Computed values

crystal  symmetry  theory  result
HfSiGe₂O₈  Pmmm  r2SCAN  volume of the conventional unit cell (12 atoms) 118.3 Å³; volume per atom 9.861 Å³
Rb₂KAlF₆  Fm3̄m  r2SCAN  volume of the conventional unit cell 648.4 Å³; number of formula units Z 4
K2Ag2GeSe4  Fddd  HSE06  volume of the conventional unit cell 2074 Å³; number of atoms in the cell 72; volume per atom 28.81 Å³
Ti₂VO₄  C2/m  r²SCANh  volume of the conventional unit cell 153.4 Å³; number of formula units Z 2
CsCl-type TiRu  -  PBE  volume of the conventional unit cell 29.28 Å³; number of atoms in the cell 2
LiMg₃La₂Pd₄  C222  optB88-vdW  volume of the conventional unit cell (20 atoms) 423.2 Å³
L12 LaPb3  Pm-3m  PBE  volume of the conventional unit cell (4 atoms) 123.4 Å³
Na₂AgHgF₆  P2₁/c  r2SCAN  volume of the conventional unit cell (20 atoms) 291.6 Å³
Ca2HgO3  Immm  HSE06  volume of the conventional unit cell 166.8 Å³; number of atoms in the cell 12
divanadium pentoxide (V₂O₅)  P2₁/m  r²SCAN+U+rVV10  volume of the conventional unit cell (Z = 2) 194.2 Å³
Zr10Al3Sb3  P-62m  PBE  volume of the conventional unit cell (16 atoms) 348.4 Å³
In₂B₃Sb₅  R3m  r2SCAN  volume of the conventional unit cell (hexagonal axes) 726.5 Å³; number of atoms in the cell 30